First-principles data

YRh4Be6 in P-6m2; DFT-r2SCAN; ρ: 6.79 g/cc; ΔE vs. competing phases: 270 meV atom⁻¹; cohesive energy: 4.80 eV/atom; D(EF): 0.33 per eV per atom
H3C–Si(O)(O)–Si–H dimers at −1.5% strain; VASP (PBE, initial state); Si 2p binding energy shift of the right atom: -0.06 eV